Computed values

O₁₃Sr₅V₃ (P6₃/m, no. 176) was studied in DFT-r2SCAN, where its cV(298 K) equals 0.510 J g⁻¹ K⁻¹.
yttrium oxytungstate (P2/c, no. 13) was studied in DFT-r2SCAN, where its cV(298 K) equals 0.371 J g⁻¹ K⁻¹.
Within DFT-r2SCAN, Sr(SCN)2 (C2/c) is found to have a cV(298 K) of 0.639 J g⁻¹ K⁻¹.
GeMgO₈P₂ (C2/m, no. 12) was studied in DFT-r2SCAN, where its cV(298 K) equals 0.655 J g⁻¹ K⁻¹.